Calculated properties

Compound & Symmetry & Case & Theory & Remark & Result \\
\hline
amorphous La–Al–O–N (23.7 at.% La, 19.4 at.% Al, 41.6 at.% O and 15.4 at.% N) & - & - & r2SCAN+rVV10 & a learned potential made the glass & material density 5.146 g cm⁻³; Young modulus 93.076 GPa; average coordination number of the cations 5.268; average bond distance 2.263 Å; energy of formation ΔE_f -2.905 eV per atom \\
F & I4/m, No. 87 & at 4 gigapascals & r2SCAN+D3(BJ) & - & mean atomic volume 12 Å3/atom \\
Cu2SbAsS8 & C2 & on the lattice of Cu2SbPS8 & rVV10 & - & lowest zone-centre optic mode frequency (negative when imaginary) 47.24 cm^-1 \\
Ni4HfSi3 & Cmm2, No. 35 & - & DFT-PBEsol & - & electronic DOS in a window of about ±0.2 eV centered on the Fermi energy 0.387 states/eV per atom; modulus of rigidity (Hill average) 36.27 GPa; Hill Young's modulus E_H 100.3 GPa; ν (Hill average) 0.382; longitudinal acoustic velocity (polycrystalline average) 4.846 km s⁻¹; aggregate shear-wave velocity V_S 2.115 km s⁻¹ \\
CsCu3Zn2Ti2O10Cl & P-3m1, No. 164 & - & DFT-r2SCAN & - & total magnetic moment per atom 0.0 μB per atom \\
Mg2CdZnSe4 & I-42m, No. 121 & self-trapped hole (STH) & r2SCAN+rVV10 & no self-trapped carrier was found & stabilisation energy of the self-trapped state 0.00 eV \\
Ag2TiF7 & C2/c, No. 15 & - & r2SCAN + spin-orbit coupling & - & Ag orbital moment for magnetization along [4 0 −1] 0.022 Bohr magnetons; Ag orbital moment for magnetization along the b axis 0.083 Bohr magnetons \\
K3Tl3PbBr8 & R-3m & - & r2SCAN+rVV10 & - & mean energy of the filled lead 6s states measured from the valence band edge -6.27 eV; Pb 6p electron count per atom (filled states) 1.4; Br 4p electron count per atom (filled states) 5.5; mean energy of the filled bromine 4p states measured from the valence band edge -1.40 eV \\
amorphous GeSe (atomic ratio Ge:Se = 34:66) & - & - & r2SCAN with HSE06's shift & a learned potential made the glass; this method failed a lab check: Tauc gap, between like materials & calculated Tauc gap energy E_T 1.406 eV \\
CoCrSe4 & C2/m & - & r2SCAN + spin-orbit coupling & - & MCA constant 0.18 MJ/m³; magnetic anisotropy ΔE 0.13 meV per magnetic atom; anisotropy field 1.8 T; magnetic hardness parameter κ 1.90; theoretical limit of the magnetic energy product (BH)_max 12 kJ/m³; net spin magnetization 0.25 T \\
Mg5Al2Sb6 & Pbam & - & r2SCAN+rVV10 & - & C11 69.0 GPa; C12 36.8 GPa; C13 21.3 GPa; C22 78.3 GPa; C23 32.3 GPa; C33 93.3 GPa \\
TiVCl6 & P-31m, No. 162 & - & r2SCAN+U+rVV10 & - & electron effective mass m* 1.90 m₀ \\